Computed values

DFT-r2SCAN gives TlAg4F7 in #2 a unit-cell volume of 184.9 Å³ and a number of formula units Z of 1.

DFT-PBEsol predicts that NaSr4LaTi4V2N12 in #99 has a unit-cell volume (24 atoms) of 330.0 Å³.

DFT-r2SCAN predicts that ScNi in #221 has a unit cell volume (Z = 1) of 31.14 Å³ and a volume per atom of 15.57 Å³.

DFT-r2SCAN predicts that Ir2ZnGe in #225 has a volume of the conventional unit cell of 220.6 Å³ and a number of formula units Z of 4.

DFT-r2SCAN gives La3Pd5Si in #74 a unit cell volume (36 atoms) of 758.5 Å³ and a volume per atom of 21.07 Å³.

DFT-HSE06 gives Zn26BeO27 in #216 a unit-cell volume (Z = 4) of 2527 Å³.

DFT-PBEsol gives HfCuZn4 in #65 a cell volume V (12 atoms) of 175.5 Å³.

DFT-r2SCAN predicts that Pb2ZnS3 in #71 has a volume of the unit cell (Z = 2) of 277.8 Å³.